Simulation summary

Calculations on melt-quenched amorphous Ta$_2$O$_5$–BaO–TiO$_2$–WO$_3$ (35.1 mol% Ta$_2$O$_5$, 25.7 mol% BaO, 23 mol% TiO$_2$, 16.2 mol% WO$_3$) with r2SCAN+rVV10 (remark: a learned potential made the glass) yield a harmonic heat capacity (100 K) of 0.148 J/(g K), a harmonic heat capacity (150 K) of 0.209 J/(g K), a harmonic heat capacity (200 K) of 0.257 J/(g K), a harmonic heat capacity (250 K) of 0.293 J/(g K), a harmonic heat capacity (300 K) of 0.320 J/(g K) and a harmonic heat capacity (400 K) of 0.357 J/(g K).

Calculations on amorphous Ti42Al29Hf29 oxide with r2SCAN+rVV10 (remark: a learned potential made the glass) yield a harmonic heat capacity (500 K) of 0.566 J/(g K) and a harmonic heat capacity (600 K) of 0.589 J/(g K).

With r2SCAN+rVV10, we obtain for melt-quenched amorphous Al$_2$O$_3$–SrO–HfO$_2$–SiO$_2$ (47.1 mol% Al$_2$O$_3$, 32.4 mol% SrO, 10.3 mol% HfO$_2$, 10.3 mol% SiO$_2$) (remark: a learned potential made the glass) a harmonic heat capacity (100 K) of 0.215 J/(g K), a harmonic heat capacity (150 K) of 0.330 J/(g K), a harmonic heat capacity (200 K) of 0.426 J/(g K), a harmonic heat capacity (250 K) of 0.504 J/(g K), a harmonic heat capacity (300 K) of 0.565 J/(g K) and a harmonic heat capacity (400 K) of 0.649 J/(g K).

With r2SCAN+rVV10, we obtain for melt-quenched amorphous Te$_{66}$Si$_{23}$Ge$_{11}$ (remark: a learned potential made the glass) a harmonic heat capacity (500 K) of 0.247 J/(g K) and a harmonic heat capacity (600 K) of 0.248 J/(g K).

Calculations on melt-quenched amorphous Si$_{0.56}$B$_{0.29}$Al$_{0.15}$O$_{1.08}$N$_{0.46}$ with r2SCAN+rVV10 (remark: a learned potential made the glass; the cells have voids) yield a harmonic heat capacity (100 K) of 0.243 J/(g K), a harmonic heat capacity (150 K) of 0.401 J/(g K), a harmonic heat capacity (200 K) of 0.541 J/(g K), a harmonic heat capacity (250 K) of 0.661 J/(g K), a harmonic heat capacity (300 K) of 0.764 J/(g K) and a harmonic heat capacity (400 K) of 0.923 J/(g K).

With r2SCAN+rVV10, we obtain for melt-quenched amorphous B$_{64}$H$_7$N$_{29}$ (3.092 g/cm3) (remark: a learned potential made the glass; the glass is under strong stress) a harmonic heat capacity (100 K) of 0.0820 J/(g K), a harmonic heat capacity (150 K) of 0.231 J/(g K), a harmonic heat capacity (200 K) of 0.426 J/(g K), a harmonic heat capacity (250 K) of 0.636 J/(g K), a harmonic heat capacity (300 K) of 0.838 J/(g K) and a harmonic heat capacity (400 K) of 1.18 J/(g K).

Calculations on melt-quenched amorphous HfO$_2$–Y$_2$O$_3$–ZrO$_2$–MgO (65.2 mol% HfO$_2$, 8.7 mol% Y$_2$O$_3$, 17.4 mol% ZrO$_2$, 8.7 mol% MgO) with r2SCAN+rVV10 (remark: a learned potential made the glass) yield a harmonic heat capacity (100 K) of 0.133 J/(g K), a harmonic heat capacity (150 K) of 0.202 J/(g K), a harmonic heat capacity (200 K) of 0.256 J/(g K), a harmonic heat capacity (250 K) of 0.295 J/(g K), a harmonic heat capacity (300 K) of 0.324 J/(g K) and a harmonic heat capacity (400 K) of 0.360 J/(g K).

With r2SCAN+rVV10, we obtain for melt-quenched amorphous HfO$_2$–SiO$_2$–BaO–TiO$_2$ (50 mol% HfO$_2$, 24 mol% SiO$_2$, 15 mol% BaO, 11 mol% TiO$_2$) (remark: a learned potential made the glass) a harmonic heat capacity (100 K) of 0.148 J/(g K), a harmonic heat capacity (150 K) of 0.214 J/(g K), a harmonic heat capacity (200 K) of 0.268 J/(g K), a harmonic heat capacity (250 K) of 0.309 J/(g K), a harmonic heat capacity (300 K) of 0.340 J/(g K) and a harmonic heat capacity (400 K) of 0.382 J/(g K).

Calculations on a-Co$_{63}$Fe$_{19}$B$_{18}$ with r2SCAN (remark: a learned potential made the glass) yield a harmonic heat capacity (100 K) of 0.226 J/(g K), a harmonic heat capacity (150 K) of 0.320 J/(g K), a harmonic heat capacity (200 K) of 0.377 J/(g K), a harmonic heat capacity (250 K) of 0.412 J/(g K), a harmonic heat capacity (300 K) of 0.435 J/(g K) and a harmonic heat capacity (400 K) of 0.461 J/(g K).

With r2SCAN+rVV10, we obtain for melt-quenched amorphous SiO$_2$–P$_2$O$_5$–Al$_2$O$_3$ (71 mol% SiO$_2$, 14.8 mol% P$_2$O$_5$, 14.2 mol% Al$_2$O$_3$) (remark: a learned potential made the glass) a harmonic heat capacity (500 K) of 0.969 J/(g K) and a harmonic heat capacity (600 K) of 1.03 J/(g K).

Calculations on melt-quenched amorphous ZrO$_2$–SiO$_2$–La$_2$O$_3$ (57.3 mol% ZrO$_2$, 38.5 mol% SiO$_2$, 4.2 mol% La$_2$O$_3$) with r2SCAN+rVV10 (remark: a learned potential made the glass) yield a harmonic heat capacity (100 K) of 0.195 J/(g K), a harmonic heat capacity (150 K) of 0.302 J/(g K), a harmonic heat capacity (200 K) of 0.387 J/(g K), a harmonic heat capacity (250 K) of 0.452 J/(g K), a harmonic heat capacity (300 K) of 0.502 J/(g K) and a harmonic heat capacity (400 K) of 0.571 J/(g K).

Calculations on melt-quenched amorphous W$_{74}$N$_{21}$Al$_5$ with r2SCAN (remark: a learned potential made the glass) yield a harmonic heat capacity (100 K) of 0.0999 J/(g K), a harmonic heat capacity (150 K) of 0.124 J/(g K), a harmonic heat capacity (200 K) of 0.139 J/(g K), a harmonic heat capacity (250 K) of 0.149 J/(g K), a harmonic heat capacity (300 K) of 0.155 J/(g K) and a harmonic heat capacity (400 K) of 0.164 J/(g K).

Calculations on melt-quenched amorphous Se$_{50}$Ge$_{26}$Te$_{24}$ with r2SCAN+rVV10 (remark: a learned potential made the glass) yield a harmonic heat capacity (100 K) of 0.198 J/(g K), a harmonic heat capacity (150 K) of 0.234 J/(g K), a harmonic heat capacity (200 K) of 0.251 J/(g K), a harmonic heat capacity (250 K) of 0.261 J/(g K), a harmonic heat capacity (300 K) of 0.266 J/(g K) and a harmonic heat capacity (400 K) of 0.272 J/(g K).

With r2SCAN, we obtain for a-Fe$_{68}$P$_{23}$Co$_9$ (remark: a learned potential made the glass) a harmonic heat capacity (100 K) of 0.247 J/(g K), a harmonic heat capacity (150 K) of 0.342 J/(g K), a harmonic heat capacity (200 K) of 0.395 J/(g K), a harmonic heat capacity (250 K) of 0.426 J/(g K), a harmonic heat capacity (300 K) of 0.445 J/(g K) and a harmonic heat capacity (400 K) of 0.465 J/(g K).

With r2SCAN, we obtain for amorphous Fe68W12Hf11P9 (remark: a learned potential made the glass) a harmonic heat capacity (500 K) of 0.291 J/(g K) and a harmonic heat capacity (600 K) of 0.294 J/(g K).

With r2SCAN, we obtain for melt-quenched amorphous Zr$_{51}$B$_{20}$Si$_{15}$P$_{14}$ (remark: a learned potential made the glass) a harmonic heat capacity (100 K) of 0.197 J/(g K), a harmonic heat capacity (150 K) of 0.273 J/(g K), a harmonic heat capacity (200 K) of 0.321 J/(g K), a harmonic heat capacity (250 K) of 0.351 J/(g K), a harmonic heat capacity (300 K) of 0.371 J/(g K) and a harmonic heat capacity (400 K) of 0.396 J/(g K).

With r2SCAN, we obtain for amorphous Nb70Si30 (remark: a learned potential made the glass) a harmonic heat capacity (500 K) of 0.327 J/(g K) and a harmonic heat capacity (600 K) of 0.331 J/(g K).

Calculations on an amorphous solid of 50.0% Na2O, 50.0% B2O3 by moles with r2SCAN+rVV10 (remark: a learned potential made the glass) yield a harmonic heat capacity (500 K) of 1.21 J/(g K) and a harmonic heat capacity (600 K) of 1.28 J/(g K).

Calculations on melt-quenched amorphous In$_2$O$_3$–SnO$_2$–GeO$_2$ (24.2 mol% In$_2$O$_3$, 48.4 mol% SnO$_2$, 27.3 mol% GeO$_2$) with r2SCAN+rVV10 (remark: a learned potential made the glass) yield a harmonic heat capacity (100 K) of 0.166 J/(g K), a harmonic heat capacity (150 K) of 0.246 J/(g K), a harmonic heat capacity (200 K) of 0.307 J/(g K), a harmonic heat capacity (250 K) of 0.354 J/(g K), a harmonic heat capacity (300 K) of 0.388 J/(g K) and a harmonic heat capacity (400 K) of 0.433 J/(g K).

Calculations on melt-quenched amorphous Si$_{0.65}$Al$_{0.35}$O$_{0.68}$N$_{0.76}$ with r2SCAN+rVV10 (remark: a learned potential made the glass) yield a harmonic heat capacity (100 K) of 0.202 J/(g K), a harmonic heat capacity (150 K) of 0.361 J/(g K), a harmonic heat capacity (200 K) of 0.503 J/(g K), a harmonic heat capacity (250 K) of 0.625 J/(g K), a harmonic heat capacity (300 K) of 0.727 J/(g K) and a harmonic heat capacity (400 K) of 0.878 J/(g K).

With r2SCAN+rVV10, we obtain for melt-quenched amorphous HfO$_2$-GeO$_2$ (molar ratio 95:5) (remark: a learned potential made the glass) a harmonic heat capacity (500 K) of 0.325 J/(g K) and a harmonic heat capacity (600 K) of 0.336 J/(g K).

With r2SCAN+rVV10, we obtain for melt-quenched amorphous SnO$_2$-In$_2$O$_3$ (32.5 mol% In$_2$O$_3$, balance SnO$_2$) (remark: a learned potential made the glass) a harmonic heat capacity (500 K) of 0.427 J/(g K) and a harmonic heat capacity (600 K) of 0.440 J/(g K).

With r2SCAN+rVV10, we obtain for melt-quenched amorphous Se$_{52}$Sb$_{48}$ (remark: a learned potential made the glass) a harmonic heat capacity (500 K) of 0.248 J/(g K) and a harmonic heat capacity (600 K) of 0.249 J/(g K).

Calculations on melt-quenched amorphous As$_{45}$Se$_{35}$S$_{20}$ with r2SCAN+rVV10 (remark: a learned potential made the glass) yield a harmonic heat capacity (500 K) of 0.359 J/(g K) and a harmonic heat capacity (600 K) of 0.362 J/(g K).

With r2SCAN+rVV10, we obtain for amorphous B45N45H10 at 2.559 g/cm³ (remark: a learned potential made the glass) a harmonic heat capacity (100 K) of 0.148 J/(g K), a harmonic heat capacity (150 K) of 0.316 J/(g K), a harmonic heat capacity (200 K) of 0.503 J/(g K), a harmonic heat capacity (250 K) of 0.690 J/(g K), a harmonic heat capacity (300 K) of 0.866 J/(g K) and a harmonic heat capacity (400 K) of 1.17 J/(g K).

Calculations on amorphous Si54K30Na16 oxide with r2SCAN+rVV10 (remark: a learned potential made the glass; the cells have voids) yield a harmonic heat capacity (100 K) of 0.359 J/(g K), a harmonic heat capacity (150 K) of 0.501 J/(g K), a harmonic heat capacity (200 K) of 0.609 J/(g K), a harmonic heat capacity (250 K) of 0.694 J/(g K), a harmonic heat capacity (300 K) of 0.764 J/(g K) and a harmonic heat capacity (400 K) of 0.866 J/(g K).

Calculations on melt-quenched amorphous ZnO/In$_2$O$_3$-doped SnO$_2$ (9.8 mol% ZnO and 8.7 mol% In$_2$O$_3$) with r2SCAN+rVV10 (remark: a learned potential made the glass) yield a harmonic heat capacity (100 K) of 0.160 J/(g K), a harmonic heat capacity (150 K) of 0.238 J/(g K), a harmonic heat capacity (200 K) of 0.298 J/(g K), a harmonic heat capacity (250 K) of 0.344 J/(g K), a harmonic heat capacity (300 K) of 0.377 J/(g K) and a harmonic heat capacity (400 K) of 0.419 J/(g K).

With r2SCAN+rVV10, we obtain for melt-quenched amorphous HfO$_2$–Al$_2$O$_3$–Ta$_2$O$_5$ (63 mol% HfO$_2$, 19.9 mol% Al$_2$O$_3$, 17.1 mol% Ta$_2$O$_5$) (remark: a learned potential made the glass) a harmonic heat capacity (100 K) of 0.127 J/(g K), a harmonic heat capacity (150 K) of 0.193 J/(g K), a harmonic heat capacity (200 K) of 0.247 J/(g K), a harmonic heat capacity (250 K) of 0.289 J/(g K), a harmonic heat capacity (300 K) of 0.321 J/(g K) and a harmonic heat capacity (400 K) of 0.364 J/(g K).

Calculations on amorphous Al32Ta7Te61 oxide with r2SCAN+rVV10 (remark: a learned potential made the glass) yield a harmonic heat capacity (100 K) of 0.185 J/(g K), a harmonic heat capacity (150 K) of 0.265 J/(g K), a harmonic heat capacity (200 K) of 0.327 J/(g K), a harmonic heat capacity (250 K) of 0.375 J/(g K), a harmonic heat capacity (300 K) of 0.411 J/(g K) and a harmonic heat capacity (400 K) of 0.460 J/(g K).

Calculations on amorphous Si72Zr21Al7 oxynitride with 72% N with r2SCAN+rVV10 (remark: a learned potential made the glass) yield a harmonic heat capacity (500 K) of 0.781 J/(g K) and a harmonic heat capacity (600 K) of 0.831 J/(g K).

With r2SCAN, we obtain for a-B$_{30}$Zr$_{70}$ (remark: a learned potential made the glass) a harmonic heat capacity (100 K) of 0.194 J/(g K), a harmonic heat capacity (150 K) of 0.249 J/(g K), a harmonic heat capacity (200 K) of 0.283 J/(g K), a harmonic heat capacity (250 K) of 0.306 J/(g K), a harmonic heat capacity (300 K) of 0.321 J/(g K) and a harmonic heat capacity (400 K) of 0.340 J/(g K).

Calculations on a-Ni$_{56}$Si$_{23}$Mo$_{21}$ with r2SCAN (remark: a learned potential made the glass) yield a harmonic heat capacity (500 K) of 0.403 J/(g K) and a harmonic heat capacity (600 K) of 0.408 J/(g K).